Computed values

At the r2SCAN+rVV10 level, ReK2I4Cl2 (C2/m) shows an electron band mass of 5.40 m₀.

At the DFT-r2SCAN level, MgCaBaTe3 (Cmcm) shows a band gap Eg neglecting spin-orbit coupling (r2SCAN) of 1.88 eV.

At the PET-OMat-S (machine-learned potential) level, V3Cd2O8 (C2/m) (remark: without LO-TO splitting) shows a highest Γ-point phonon frequency of 676 cm⁻¹.

At the DFT-r2SCAN level, Y6Ag5Sn (Immm) shows an electric field gradient Vzz at Sn of 2.09 ×10²¹ V/m² and a (Vxx − Vyy)/Vzz at the Sn site of 0.02.